PET-OMat-S (machine-learned potential) gives ZrTiSi<sub>3</sub> [Cmmm] a conventional cell volume (20 atoms) of 345.2 Å³ and a volume per atom of 17.26 Å³.
r2SCAN meta-GGA predicts that Cs<sub>2</sub>HfCl<sub>5</sub>I [I4mm] has a conventional cell volume of 626.6 Å³ and a number of formula units Z of 2.
vdW-DF-cx predicts that BaCu2GeS4 [P3121] has a conventional cell volume (Z = 3) of 509.0 Å³ and a volume per atom of 21.21 Å³.
HSE06 hybrid DFT predicts that Zr<sub>2</sub>Ni<sub>2</sub>GaSb [I-42d] has a conventional cell volume of 428.7 Å³ and a number of atoms in the cell of 24.
r2SCAN+rVV10 gives C15H10BF2N3O2 [P-1] a conventional cell volume (66 atoms) of 633.6 Å³.
MACE-MPA-0 (machine-learned potential) gives Cs2KCo3Se6 [C2/m] a conventional cell volume (Z = 2) of 554.3 Å³ and a volume per atom of 23.10 Å³.
SevenNet-0+D3(BJ) (machine-learned potential) gives InGa3Se2S2 [P3m1] a conventional cell volume of 195.4 Å³ and a number of formula units Z of 1.
r2SCAN meta-GGA gives HfTiB4 [I-4m2] a conventional cell volume of 110.3 Å³, a number of atoms in the cell of 12 and a volume per atom of 9.195 Å³.